Simulation summary

According to r2SCAN, tetragonal Au1 Cu4 Ge3 La2 in P-4m2 has an energy above hull (E<sub>hull</sub>) of 53 meV/atom, a cohesive energy of 4.39 eV atom⁻¹, a N(E<sub>F</sub>) of 0.37 per eV per atom, a bare electronic specific heat coefficient γ of 8.8 mJ/(mol K²), a ρ of 8.54 g cm⁻³ and a formation energy E<sub>f</sub> calculated with spin–orbit coupling (SOC) of -0.544 eV atom⁻¹.

At the r2SCAN level, hexagonal Ba1 Ca1 Pd4 Sn2 in P-6m2 shows an energy above hull (E<sub>hull</sub>) of 34 meV/atom, a cohesive energy of 4.11 eV atom⁻¹, a N(E<sub>F</sub>) of 0.54 per eV per atom, a bare electronic specific heat coefficient γ of 10.16 mJ/(mol K²), a ρ of 7.40 g cm⁻³ and a formation energy E<sub>f</sub> calculated with spin–orbit coupling (SOC) of -0.724 eV atom⁻¹.

At the r2SCAN level, cubic Ir3 La4 in I-43d shows an energy above hull (E<sub>hull</sub>) of 0.0 meV/atom, a cohesive energy of 6.06 eV atom⁻¹, a N(E<sub>F</sub>) of 0.67 per eV per atom, a bare electronic specific heat coefficient γ of 11.06 mJ/(mol K²), a ρ of 10.36 g cm⁻³ and a formation energy E<sub>f</sub> calculated with spin–orbit coupling (SOC) of -0.717 eV atom⁻¹.

At the r2SCAN level, orthorhombic Ca2 Ga5 Pd1 in Cmcm shows an energy above hull (E<sub>hull</sub>) of 75 meV/atom, a cohesive energy of 3.37 eV atom⁻¹, a N(E<sub>F</sub>) of 0.26 per eV per atom, a bare electronic specific heat coefficient γ of 4.88 mJ/(mol K²) and a ρ of 5.54 g cm⁻³.

According to r2SCAN, orthorhombic In5 Rh6 Ta1 in Cmmm has an energy above hull (E<sub>hull</sub>) of 3 meV/atom, a cohesive energy of 4.92 eV atom⁻¹, a N(E<sub>F</sub>) of 0.35 per eV per atom, a bare electronic specific heat coefficient γ of 9.7 mJ/(mol K²), a ρ of 11.59 g cm⁻³ and a formation energy E<sub>f</sub> calculated with spin–orbit coupling (SOC) of -0.535 eV atom⁻¹.

According to r2SCAN, SrAg2Si2 in P4/nmm has an energy above hull (E<sub>hull</sub>) of 144 meV/atom, a cohesive energy of 3.55 eV atom⁻¹, a N(E<sub>F</sub>) of 0.36 per eV per atom, a bare electronic specific heat coefficient γ of 4.25 mJ/(mol K²) and a ρ of 5.84 g cm⁻³. Measurements on SrAg2Si2 (ThCr2Si2 type, I4/mmm) find a density of 5.94 g/cm³ (X-ray density, X-ray diffraction).

According to r2SCAN, orthorhombic Al14 Ga1 Ge1 in Amm2 has an energy above hull (E<sub>hull</sub>) of 65 meV/atom, a cohesive energy of 3.50 eV atom⁻¹, a N(E<sub>F</sub>) of 0.37 per eV per atom, a bare electronic specific heat coefficient γ of 14.1 mJ/(mol K²) and a ρ of 3.34 g cm⁻³.

At the r2SCAN level, Cu4TeSe3 in Pmn21 shows an energy above hull (E<sub>hull</sub>) of 34 meV/atom, a cohesive energy of 3.32 eV atom⁻¹, a N(E<sub>F</sub>) of 0.70 per eV per atom, a bare electronic specific heat coefficient γ of 13.28 mJ/(mol K²), a ρ of 6.06 g cm⁻³ and a formation energy E<sub>f</sub> calculated with spin–orbit coupling (SOC) of -0.141 eV atom⁻¹.